{"compound": "ErScS3(100)", "space_group": "No. 62", "method": "r2SCAN", "surface energy [J/m2]": 0.88}
{"compound": "Ba2AgAlS4", "space_group": "No. 14", "system": "T = 300 K", "method": "r2SCAN+rVV10", "lattice thermal conductivity (a) [W/(m K)]": 0.94, "lattice thermal conductivity (b) [W/(m K)]": 0.65, "lattice thermal conductivity (c) [W/(m K)]": 0.87}
{"compound": "BaSiN2 (010)/Si3Ge (112) [diamond structure (110)] heterojunction", "method": "r2SCAN+rVV10 with HSE06 band edges", "valence offset (film less substrate) [eV]": -0.297, "conduction offset (film less substrate) [eV]": 3.02}
{"compound": "Sr3LuIrO6", "space_group": "No. 167", "method": "r2SCAN", "mean Bader charge (Sr) [e]": 1.58, "mean Bader charge (Lu) [e]": 2.06, "mean Bader charge (Ir) [e]": 1.23, "mean Bader charge (O) [e]": -1.34}
{"compound": "BeZn2SeS2", "space_group": "No. 156", "method": "HSE06", "calculated band gap [eV]": 3.14}
{"compound": "ZrNiAl-type LaPtSn", "method": "r2SCAN", "shear modulus [GPa]": 46.9, "Young's modulus [GPa]": 122, "Poisson ratio": 0.30, "density [g/cm³]": 10.5, "hydrostatic bulk modulus [GPa]": 100, "universal anisotropy index": 0.09}
{"compound": "KLaFe2O6", "space_group": "P4/mmm", "system": "neutral La-on-K antisite, 40-atom cell", "method": "r2SCAN", "remark": "doubtful", "net spin moment of the cell [μB]": 32.64}
{"compound": "Si0.94Mg0.06O0.38N1.04 glass", "method": "r2SCAN", "remark": "a learned potential made the glass", "static dielectric constant": 7.449}
{"compound": "SrO3", "space_group": "Aea2", "system": "on the lattice of CaO3", "method": "HSE06+BSE", "binding energy of the lowest direct exciton [eV]": 2.234}
{"compound": "ordered YIn0.25Al0.75", "space_group": "No. 123", "method": "r2SCAN", "colour CIELAB (L*)": 83, "colour CIELAB (a*)": -1, "colour CIELAB (b*)": 1, "colour CIELAB (C*)": 2}
{"compound": "Rb2Th2Se5", "space_group": "No. 64", "method": "r2SCAN+rVV10", "field gradient Vzz (Rb) [×10²¹ V/m²]": -4.28, "field gradient's asymmetry (Rb)": 0.65, "quadrupole coupling size (Rb) [MHz]": 13.8, "highest NQR line (Rb) [MHz]": 7.37, "field gradient Vzz (Th) [×10²¹ V/m²]": -6.03, "field gradient's asymmetry (Th)": 0.48}
{"compound": "Al2O3-doped SiO2 glass (8.7 mol% Al2O3)", "method": "r2SCAN+rVV10", "remark": "a learned potential made the glass", "mean Born charge (Al) [e]": 2.64, "mean Born charge (O) [e]": -1.61, "mean Born charge (Si) [e]": 3.18}
{"compound": "Ir5Sn7", "space_group": "No. 107", "method": "PBEsol+SOC", "superconducting gap [meV]": 0.16, "gap spread [%]": 55, "London penetration depth [nm]": 100, "coherence length [nm]": 250, "Sommerfeld coefficient with phonon enhancement [mJ/(K² mol of formula units)]": 22, "states of both spins at Fermi level [per eV per atom]": 0.52}
{"compound": "TiO(SO4)", "space_group": "No. 15", "system": "(001)-oriented surface, O-terminated, with 3 O beneath, from the bulk band edges", "method": "r2SCAN", "surface electron affinity [eV]": 6.57}
{"compound": "BaSc2Te4", "space_group": "No. 62", "method": "r2SCAN+rVV10 and r2SCAN", "electron Frohlich coupling": 0.891, "electron polaron binding [meV]": 23, "electron polaron mass [m_e]": 0.61, "hole Frohlich coupling": 0.853, "hole polaron binding [meV]": 23, "hole polaron mass [m_e]": 0.53}
{"compound": "CaLa2F8", "space_group": "No. 12", "system": "T = 300 K", "method": "r2SCAN", "lattice thermal conductivity (a) [W/(m K)]": 1.7, "lattice thermal conductivity (b) [W/(m K)]": 2.4, "lattice thermal conductivity (c) [W/(m K)]": 2.0}
{"compound": "Li3UV2S6", "space_group": "No. 12", "method": "HSE06", "calculated least direct gap [eV]": 1.49}
{"compound": "8H-ZnS", "space_group": "P63mc", "system": "interstitial S, in the growth that favours it most", "method": "r2SCAN with HSE06 band edges", "remark": "further charges may be stable", "formation energy with Fermi level in mid gap [eV]": 2.25}
{"compound": "SrYCr2O8", "space_group": "No. 22", "method": "r2SCAN+U", "bulk over shear modulus": 2.97, "longitudinal sound speed [km/s]": 6.19, "transverse sound speed [km/s]": 2.98, "mean sound speed [km/s]": 3.35, "Debye temperature [K]": 414, "minimum lattice thermal conductivity [W/(m K)]": 1.2}
{"compound": "Pb2Zn2STe3", "space_group": "Pm", "method": "PBEsol", "electron effective mass [m_e]": 0.12}
{"compound": "HfTaV2Ge2", "space_group": "P4mm", "method": "r2SCAN", "field gradient Vzz (Hf) [×10²¹ V/m²]": -9.38, "field gradient's asymmetry (Hf)": 0.00, "quadrupole coupling size (Hf) [MHz]": 764, "highest NQR line (Hf) [MHz]": 164, "field gradient Vzz (Ta) [×10²¹ V/m²]": -15.6, "field gradient's asymmetry (Ta)": 0.00}
{"compound": "Nb3PtS8", "space_group": "No. 164", "method": "vdW-DF2", "formation energy [eV/atom]": -0.97}
{"compound": "Se53Ge29Si18 glass", "method": "r2SCAN+rVV10", "remark": "a learned potential made the glass", "mean Born charge (Ge) [e]": 1.49, "mean Born charge (Se) [e]": -1.54, "mean Born charge (Si) [e]": 2.18}
{"compound": "P42/mnm ZnF2(100) on Pnma Zr3N4(101)", "method": "r2SCAN+rVV10 with HSE06 band edges", "valence offset (film less substrate) [eV]": -3.85, "conduction offset (film less substrate) [eV]": 0.345}